First-principles data

formula	space group	system	method	remark	result	observed
Y4Ru3	I-43m	-	DFT (r2SCAN)	-	average Bader volume of Y 16.5 Å^3; average Bader volume of Ru 28.8 Å^3	-
Ba1 Sr4 Te5	I4/mmm	-	r2SCAN + SOC	-	Sa (undoped, 900 K) -353 μV K⁻¹	-
I1 K1	Fm-3m	-	r2SCAN+rVV10	-	energy above hull (E_hull) 0.0 meV per atom; atomization energy per atom 2.88 eV/atom; mass per unit volume 3.21 g/cm^3; formation energy E_f calculated with spin–orbit coupling (SOC) -1.680 eV/atom	cohesive energy 125.1 kcal/mol, density 3.13 g/cm³ (B1), formation enthalpy -78.88 kcal/mol (298 K)
Br6 Ir1 K2 Na1	R-3	-	r2SCAN+rVV10	-	E(VB) − E(VB−1) 0.06 eV	-
Al4 Au1 Cu1 Sr2	Amm2	-	DFT (r2SCAN)	-	principal EFG component Vzz at the Cu site -1.17 ×10²¹ V/m²; unsigned quadrupole coupling constant (QCC) of Cu 6.23 MHz; maximum copper nuclear quadrupole resonance (NQR) frequency 3.16 MHz	-
Sr2Ni2ZrS5	C2/m	at 300 K	DFT (r2SCAN)	-	median speed of heat-carrying phonons along the lowest-κ direction 1.6 km/s; median lifetime of the phonons responsible for heat conduction along the hardest heat-flow direction 7.0 ps	-
Cu1 Eu1 S3 Sm1	Pnma	-	DFT (r2SCAN)	-	B/G 1.65; compressional wave velocity 4.28 km/s; transverse speed of sound 2.48 km/s; average acoustic velocity 2.75 km/s; Debye temp. 292 K; minimum phonon thermal conductivity 0.66 W/m-K	-
SiO2(001) [P43212]/Ga4GeO8(20-1) junction	-	-	r2SCAN+rVV10	-	shortest interatomic distance across the interface 1.58 Å	-
Bi3 Sb1 Ti2	Fmm2	121Sb Mössbauer spectroscopy	DFT (r2SCAN)	-	chemical isomer shift of antimony with respect to InSb -0.62 mm/s; Sb quadrupole coupling constant 7.53 mm/s; principal EFG component Vzz at the Sb site -17.2 ×10²¹ V/m²; Sb-site field-gradient asymmetry parameter 0.70	-
Ca2BiAt	P63/mmc	-	r2SCAN+rVV10	-	volume per atom 36.4 A^3/atom	-
marcasite-type RuSb2	-	-	HSE06 + SOC	-	intrinsic a-axis conductivity normalised by the relaxation time τ at 300 K 0.00011 ×10¹⁸ per Ω m s; intrinsic a-axis conductivity normalised by the relaxation time τ at 600 K 0.050 ×10¹⁸ per Ω m s; intrinsic a-axis conductivity normalised by the relaxation time τ at 900 K 0.54 ×10¹⁸ per Ω m s; σb/τ (undoped, 300 K) 0.00011 ×10¹⁸ per Ω m s; σb/τ (undoped, 600 K) 0.053 ×10¹⁸ per Ω m s; σb/τ (undoped, 900 K) 0.57 ×10¹⁸ per Ω m s	-
CH3KN2O	Pbca	-	r2SCAN+rVV10	-	energy above hull (E_hull) 31 meV per atom; atomization energy per atom 4.25 eV/atom; mass per unit volume 1.95 g/cm^3	-
Pb0.489Ca0.511Se	Fm-3m	statistically disordered mixed crystal	r2SCAN+rVV10	-	average lead–selenium nearest-neighbour (NN) separation 3.06 Å; average calcium–selenium nearest-neighbour (NN) separation 2.98 Å	-
Ru2P/Ge(111) stack	-	-	DFT (r2SCAN)	-	interface energy 0.70 J m-2	-
In4 S4 Si1	Cc	under uniaxial strain of -1% in the [010] direction	DFT (PBEsol)	-	unit-cell parameter a 13.71 Å; lattice parameter b 10.73 Å; unit cell dimension c 6.593 Å; mass per unit volume 4.666 g/cm^3; mean nearest-neighbor separation 2.438 Å; shortest In nearest-neighbour distance 2.732 Å	-
Cl2 Mn1 O1 Sn1	Cmcm	-	hybrid DFT (HSE06)	-	theoretical energy gap 3.65 eV	-
Na4 O16 Th1 W4	I41/a	-	DFT (r2SCAN)	-	electron DOS effective mass 4.7 m₀; electron effective density of states (Nc) at 300 K 2.6e+20 cm⁻³; energy separation between the two lowest conduction bands 0.00 eV; hole effective mass mp* 14 m₀; hole DOS mass mdh 15 m₀; effective density of states for holes at T = 300 K 1.4e+21 cm⁻³	-
Np1 S8 Tl3 Y3	R-3m	-	r2SCAN+rVV10	-	net magnetization 0.00 μ_B/atom	-
AgAlTe2(110) deposited on ZnTe(110)	-	-	r2SCAN+rVV10 with HSE06 band edges	not checked against measurements	hole barrier from AgAlTe2 into ZnTe -0.01 eV; electron barrier from ZnTe into AgAlTe2 -0.09 eV	-
Be2 S3 Zn1	Fdd2	-	DFT (r2SCAN)	-	mass per unit volume 3.10 g/cm^3; formation energy with respect to competing phases 18 meV per atom; atomization energy per atom 4.10 eV/atom	-
Co2 Ni1 Si5 V1	Imm2	-	DFT (r2SCAN)	-	unit-cell parameter a 3.753 Å; lattice parameter b 3.761 Å; unit cell dimension c 16.37 Å; mass per unit volume 5.287 g/cm^3; mean nearest-neighbor separation 2.299 Å; minimum distance between any two atoms 2.279 Å	-
Si2ON2	Cmc21	V on Si's site	hybrid DFT (HSE06)	-	(1+/0) defect level above the top of the valence band 1.56 eV; (1+/0) defect level below the bottom of the conduction band 5.03 eV; (0/1−) defect level above the top of the valence band 3.25 eV; (0/1−) defect level below the bottom of the conduction band 3.34 eV; (1−/2−) defect level above the top of the valence band 6.26 eV; (1−/2−) defect level below the bottom of the conduction band 0.32 eV	-
O6 Ti1 Y2 Zn1	R3	-	DFT (r2SCAN)	-	4d orbital population per Y atom (occupied states) 1.2; yttrium 4d band centre (filled states only, valence band top at zero) -2.68 eV; 3d orbital population per Zn atom (occupied states) 10; zinc 3d band centre (filled states only, valence band top at zero) -4.17 eV; 3d orbital population per Ti atom (occupied states) 2.0; titanium 3d band centre (filled states only, valence band top at zero) -2.90 eV	-
B1 Rh2	Pnnm	-	hybrid DFT (HSE06)	-	near-Fermi-level density of states (DOS, window half-width ≈ 0.2 eV) 0.520 states/eV per atom	-